Calculated properties

| compound | space group | theory | result |
|---|---|---|---|
| NaCl-type zirconium monosulfide | - | r²SCAN | total magnetic moment per formula unit 0.00 μB |
| LaCu3 intermetallic | R-3m | r²SCAN | total spin moment 0.00 μB per formula unit |
| Ac2O2S | P-3m1 | r²SCAN | net magnetic moment 0.00 μB/formula unit |
| strontium cadmium aluminum fluoride SrCdAlF7 | Pbca | r²SCAN+rVV10 | total magnetic moment 0.00 μB per formula unit |